DFT results

| formula | symmetry | case | theory | remark | ΔH_f [eV atom⁻¹] |
|---|---|---|---|---|---|
| BeCd2ZnS4 | R3m | - | DFT (LDA) | doubtful: it includes the strain energy of another functional's geometry | -0.75 |
| VMoNi4 | Pmmn | 2 + 2 superlattice | PET-OMat-S (machine-learned potential) | - | -0.16 |
| thortveitite-type Ca2As2O7 | C2/m | - | PBE0 | - | -2.17 |
| SrAl2ZrO6 | R32 | - | r²SCAN+rVV10 | - | -3.37 |
| Ti5Sn | P-3m1 | - | DFT (LDA) | - | -0.12 |
| Ca3Ac2UAs6 | C2/m | - | r²SCAN+rVV10 | - | -1.38 |
| C3Ge3Si2 | R3m | - | DFT (PBEsol) | - | 0.98 |
| Ag6CuF12 | P-1 | - | r²SCAN+U | - | -1.38 |
| LaScCu3Ni | P3m1 | - | DFT (PBEsol) | - | -0.23 |
| Rb3NbSe3Te | Cmc21 | Cm ordering, 40% unlike pairs | PET-OMAD-S+D3(BJ) (machine-learned potential) | - | -0.95 |
| MgCo3In2 | P4/mmm | - | DFT (r2SCAN) | - | 0.17 |
| La5YO6Te3 | Imm2 | - | r²SCAN+rVV10 | - | -3.33 |
| ordered MgHf0.5Zr0.5N2 | P2/m | - | hybrid DFT (HSE06) | - | -1.50 |
| Hf3Rh2CuGaAl2 | Amm2 | - | DFT (r2SCAN) | - | -0.76 |
| MgLi2SiTe4 | I-42m | - | DFT (LDA) | doubtful: it includes the strain energy of another functional's geometry | -0.58 |
| ordered FeGa0.25Al0.75 | Pmmm | - | DFT (r2SCAN) | - | -0.22 |
| Sc3MgPd4 | R-3m | - | DFT (r2SCAN) | - | -0.87 |
| Cs2NaLiTeSe | I212121 | - | PET-OMat-S (machine-learned potential) | - | -1.08 |
| Ba2SiTe2S2 | P21/m | - | r²SCAN+rVV10 | - | -1.63 |
| In2Ga9Al | P4/mmm | - | DFT (r2SCAN) | - | 0.11 |
| 3R-calcium digermanide | - | - | DFT (r2SCAN) | - | -0.56 |
| Sc2Pd4In3 | P-3m1 | - | DFT (r2SCAN) | - | -0.75 |
| KTl2YCl6 | P21/c | - | r²SCAN+rVV10 | - | -2.05 |
| Li3PrPm2Se6 | C2/m | - | DFT (r2SCAN) | - | -1.92 |
| CdPu4O12 | C2/m | - | DFT (r2SCAN) | - | -2.58 |
| SnCdZnSe3 | Imm2 | - | PBEsol+D3(BJ) | - | -0.32 |
| ScAu3Al2 | P4/mmm | - | hybrid DFT (HSE06) | doubtful: it includes the strain energy of another functional's geometry | -0.54 |
| LuSbTe | I4/mmm | - | DFT (r2SCAN) | - | -1.09 |
| ordered Cd0.8Mg0.2Se0.2Te0.8 | R3m | - | DFT (PBEsol) | - | -0.50 |
| BaYCu2Ge2 | P-3m1 | - | DFT (r2SCAN) | - | -0.61 |
| NbTaW | Imma | - | DFT (LDA) | doubtful: it includes the strain energy of another functional's geometry | 0.11 |
| MnZrO3 | R3c | - | DFT (r2SCAN) | - | -2.96 |